Task: estimate the HISS result for Ga$_{3}$AlP$_{2}$Sb$_{2}$ (R3m, No. 160).
Answer: density of states within about 0.4 eV of the Fermi energy 0.010 states/eV per atom

Q: What does DFT (PBEsol) give for YbFe$_{2}$Ge$_{2}$ (I4/mmm, No. 139) (FM ordering)?
A: The density of states within about 0.4 eV of the Fermi energy is 2.748 states/eV per atom, the spin polarization near E$_{F}$ is -20.02 % and the largest atomic spin magnetic moment is 1.157 μ_B.

Q: What does r2SCAN meta-GGA give for Pb7Bi3O2 (I4/mmm) (remark: doubtful)?
A: The density of states within about 0.4 eV of the Fermi energy is 0.314 states/eV per atom.

Q: What does WC+SOC give for Al (I4/mmm)?
A: The density of states within about 0.4 eV of the Fermi energy is 0.396 states/eV per atom.

Q: What does HSE12s give for Pb substituting for Ga in UGa3 (Pm-3m) (1 in 24)?
A: The density of states within about 0.4 eV of the Fermi energy is 0.314 states/eV per atom, the total spin moment per cell is 0.000 μ_B and the largest atomic spin magnetic moment is 2.332 μ_B.

Task: estimate the HISS result for Au$_{2}$AgIn$_{2}$Sn (P-4m2, No. 115).
Answer: density of states within about 0.4 eV of the Fermi energy 0.306 states/eV per atom

Q: What does TPSS give for Ti$_{7}$C$_{2}$N$_{5}$ (C2/m, No. 12) (pressurized to 8 GPa)?
A: The density of states within about 0.4 eV of the Fermi energy is 0.363 states/eV per atom.

Task: estimate the DFT (PBEsol) result for ScMnFe$_{3}$Co (R3m, No. 160).
Answer: density of states within about 0.4 eV of the Fermi energy 0.956 states/eV per atom, spin polarization near E$_{F}$ 5.45 %, Hill-averaged shear modulus G$_{H}$ 81.67 GPa, VRH Young's modulus 209.9 GPa, highest Gamma-point phonon wavenumber of the calculated cell 393.9 cm-1 and largest atomic spin magnetic moment 3.357 μ_B

Task: estimate the OFR2 result for PtRhNiAl$_{3}$ (I4/mmm, No. 139).
Answer: density of states within about 0.4 eV of the Fermi energy 0.371 states/eV per atom

Q: What does DFT-LDA give for InBiO$_{2}$ (R-3m, No. 166)?
A: The density of states within about 0.4 eV of the Fermi energy is 0.134 states/eV per atom.

Task: estimate the DFT (PBEsol) result for NbCo$_{6}$Ag$_{5}$ (Cmmm, No. 65).
Answer: density of states within about 0.4 eV of the Fermi energy 1.219 states/eV per atom, spin polarization near E$_{F}$ -67.24 %, Hill-averaged shear modulus G$_{H}$ 66.30 GPa, VRH Young's modulus 175.4 GPa, largest atomic spin magnetic moment 1.333 μ_B and isotropic Poisson ratio (VRH) 0.323

Q: What does r2SCAN meta-GGA give for orthorhombic perovskite SRO (+1.12% [010]/[100] shear strain)?
A: The density of states within about 0.4 eV of the Fermi energy is 0.822 states/eV per atom.

Task: estimate the DFT (PBEsol) result for La$_{2}$VWN$_{4}$ (Pmma, No. 51) (superlattice with a 2 + 2 repeat).
Answer: density of states within about 0.4 eV of the Fermi energy 0.344 states/eV per atom, Hill-averaged shear modulus G$_{H}$ 130.3 GPa, VRH Young's modulus 319.6 GPa, isotropic Poisson ratio (VRH) 0.226, isotropic aggregate V$_{P}$ 6.518 km s⁻¹ and S-wave velocity of the polycrystalline material 3.876 km s⁻¹

Q: What does HSE03 give for Hf4NbS10 (C2/m)?
A: The density of states within about 0.4 eV of the Fermi energy is 0.220 states/eV per atom.

Q: What does DFT (PBEsol) give for a Cd substitutional on Au (4-fold site) in La$_{2}$PdAu$_{3}$Ge$_{4}$ (C222, No. 21) (substituted fraction x = 1/9)?
A: The density of states within about 0.4 eV of the Fermi energy is 0.400 states/eV per atom.

Task: estimate the MS0 result for In$_{5}$GaP$_{2}$As$_{4}$ (P4mm, No. 99) (pressurized to 4.5 GPa).
Answer: density of states within about 0.4 eV of the Fermi energy 0.439 states/eV per atom